When tetragonal As2 Ba4 O1 in I4mm is calculated with r²SCAN+rVV10 and r²SCAN, the effective e_33 along the optimum direction is 0.79 C/m2, the longitudinal piezoelectric d constant maximised over direction is 17.9 pC/N, the largest shear piezoelectric strain coefficient is 32.1 pC/N, the hydrostatic d coefficient magnitude is 2.4 pC/N, the highest longitudinal piezoelectric coefficient g is 91.4 mV m/N and the (k_t²)_max is 4.9 %.
We ran r²SCAN+rVV10 and r²SCAN on CuAlGeTe4 in I-4 and found that its effective e_33 along the optimum direction is 0.16 C/m2, its longitudinal piezoelectric d constant maximised over direction is 3.2 pC/N, its largest shear piezoelectric strain coefficient is 8.1 pC/N, its hydrostatic d coefficient magnitude is 0.0 pC/N, its highest longitudinal piezoelectric coefficient g is 25.6 mV m/N and its (k_t²)_max is 0.3 %.
When orthorhombic Cl1 O4 P1 Sn2 in Ama2 is calculated with r²SCAN, the effective e_33 along the optimum direction is 0.85 C/m2, the longitudinal piezoelectric d constant maximised over direction is 14.8 pC/N, the largest shear piezoelectric strain coefficient is 22.4 pC/N, the hydrostatic d coefficient magnitude is 7.6 pC/N, the highest longitudinal piezoelectric coefficient g is 113 mV m/N and the (k_t²)_max is 9.0 %.
We ran r²SCAN on orthorhombic Cd1 S1 Se4 Zn4 in Imm2 and found that its effective e_33 along the optimum direction is 0.09 C/m2, its longitudinal piezoelectric d constant maximised over direction is 1.2 pC/N, its largest shear piezoelectric strain coefficient is 2.3 pC/N, its hydrostatic d coefficient magnitude is 0.1 pC/N, its highest longitudinal piezoelectric coefficient g is 14.7 mV m/N and its (k_t²)_max is 0.1 %.
We ran r²SCAN+rVV10 and r²SCAN on tetragonal Ag1 Ga1 Se4 Sn1 in I-4 and found that its effective e_33 along the optimum direction is 0.22 C/m2, its longitudinal piezoelectric d constant maximised over direction is 5.1 pC/N, its largest shear piezoelectric strain coefficient is 13.1 pC/N, its hydrostatic d coefficient magnitude is 0.0 pC/N, its highest longitudinal piezoelectric coefficient g is 53.5 mV m/N and its (k_t²)_max is 0.8 %.
We ran r²SCAN on brownmillerite Ca2Al2O5 and found that its effective e_33 along the optimum direction is 0.50 C/m2, its longitudinal piezoelectric d constant maximised over direction is 2.8 pC/N, its largest shear piezoelectric strain coefficient is 5.8 pC/N, its hydrostatic d coefficient magnitude is 0.9 pC/N, its highest longitudinal piezoelectric coefficient g is 26.8 mV m/N and its (k_t²)_max is 0.9 %.
We ran r²SCAN+rVV10 and r²SCAN on WSe2 in P-6m2 and found that its effective e_33 along the optimum direction is 0.17 C/m2, its longitudinal piezoelectric d constant maximised over direction is 1.1 pC/N, its largest shear piezoelectric strain coefficient is 2.2 pC/N, its hydrostatic d coefficient magnitude is 0.0 pC/N, its highest longitudinal piezoelectric coefficient g is 8.5 mV m/N and its (k_t²)_max is 0.1 %.
We ran r²SCAN on Ag3SbS4 in Pmn21 and found that its effective e_33 along the optimum direction is 0.49 C/m2, its longitudinal piezoelectric d constant maximised over direction is 13.5 pC/N, its largest shear piezoelectric strain coefficient is 23.1 pC/N, its hydrostatic d coefficient magnitude is 0.9 pC/N, its highest longitudinal piezoelectric coefficient g is 130 mV m/N and its (k_t²)_max is 3.0 %.
We ran r²SCAN on SrLaTa2O3N3 in P1 and found that its effective e_33 along the optimum direction is 7.33 C/m2, its longitudinal piezoelectric d constant maximised over direction is 47.2 pC/N, its largest shear piezoelectric strain coefficient is 75.7 pC/N, its hydrostatic d coefficient magnitude is 27.8 pC/N, its highest longitudinal piezoelectric coefficient g is 55.9 mV m/N and its (k_t²)_max is 27.8 %.
We ran r²SCAN on Li2SnTeO6 in Pnn2 and found that its effective e_33 along the optimum direction is 0.55 C/m2, its longitudinal piezoelectric d constant maximised over direction is 3.5 pC/N, its largest shear piezoelectric strain coefficient is 7.6 pC/N, its hydrostatic d coefficient magnitude is 0.2 pC/N, its highest longitudinal piezoelectric coefficient g is 29.0 mV m/N and its (k_t²)_max is 1.0 %.
We ran r²SCAN on tetragonal Fe1 Nb2 Ni1 Sn2 in I-42d and found that its effective e_33 along the optimum direction is 1.88 C/m2, its longitudinal piezoelectric d constant maximised over direction is 13.5 pC/N, its largest shear piezoelectric strain coefficient is 26.5 pC/N, its hydrostatic d coefficient magnitude is 0.0 pC/N, its highest longitudinal piezoelectric coefficient g is 35.9 mV m/N and its (k_t²)_max is 3.9 %.